First-principles data

Crystal & Symmetry & System & Method & Result \\
\hline
Ni$_2$RbCsF$_6$ & Fm$\bar{3}$m & element: Ni & harmonic phonons (r2SCAN+U, with PBE+U's Born charges) & vibrational zero-point energy at the r2SCAN+U level 40.7 meV atom⁻¹; S$_{vib}$ (298 K, r2SCAN+U) 276 J/(mol K); phonon heat capacity at 298 K in the harmonic approximation (r2SCAN+U) 225 J/(mol K); average vibrational frequency of Ni atoms (r2SCAN+U) 209 cm⁻¹; square root of the one-axis MSD of nickel atoms at 298 K calculated with r²SCAN+U 0.074 Å \\
VZrF$_6$ & Fm$\bar{3}$m & - & harmonic phonons (r2SCAN+U, with PBEsol+U's Born charges) & vibrational zero-point energy at the r2SCAN+U level 50.9 meV atom⁻¹; S$_{vib}$ (298 K, r2SCAN+U) 208.8 J/(mol K); phonon heat capacity at 298 K in the harmonic approximation (r2SCAN+U) 167.2 J/(mol K) \\